{"compound": "rhombohedral K₂Ge(IO₃)₆", "space_group": "R-3", "system": "Cl_O, crystallographic site 18f, atomic coordinates (0.05, 0.57, 0.36)", "method": "r2SCAN with HSE06 band edges", "remark": "further charges may be stable", "emission width at 300 K (hole capture at charge -1) [eV]": 0.60}
{"compound": "monoclinic La₄ScTe₇", "space_group": "Cm", "method": "r2SCAN+rVV10", "electrons per atom (filled shells, La 5d)": 1.9, "electrons per atom (filled shells, La 4f)": 0.2, "band centre from the Fermi level (filled shells, La 4f) [eV]": -2.51, "electrons per atom (filled shells, Sc 3d)": 1.7, "band centre from the Fermi level (filled shells, Sc 3d) [eV]": -3.13, "electrons per atom (filled shells, Te 5s)": 1.7}
{"compound": "vertical GeBi₂Te₄/Bi₂Te₂Se heterostructure of monolayers", "method": "r2SCAN+rVV10", "binding energy [meV/Å²]": 14.52, "spacing [Å]": 3.588}
{"compound": "Cd4ZnSe5", "space_group": "I-4m2", "method": "HSE06", "volume [Å³/atom]": 28}
{"compound": "delafossite CuCrO₂", "system": "at T = 600 K", "method": "r2SCAN+U", "lattice thermal conductivity within one 100 nm grain (a) [W/(m K)]": 14, "lattice thermal conductivity within one 100 nm grain (b) [W/(m K)]": 14, "lattice thermal conductivity within one 100 nm grain (c) [W/(m K)]": 18}
{"compound": "Cu2MgGeSe4", "space_group": "I-42m", "method": "r2SCAN", "energy above hull [meV/atom]": 18, "cohesive energy [eV/atom]": 3.52, "density [g/cm³]": 4.96}
{"compound": "orthorhombic Mg₄YAg", "space_group": "Pmma", "system": "Zn_Mg (next to 2 Ag, 8 Mg and 2 Y), 1/16 substitution", "method": "AM05", "density of states within about 0.4 eV of the Fermi level [states/eV per atom]": 0.498}
{"compound": "gamma′-Co₄N", "system": "(111) biaxial strain, ε = +1.5%", "method": "r2SCAN", "volume [Å³/atom]": 10}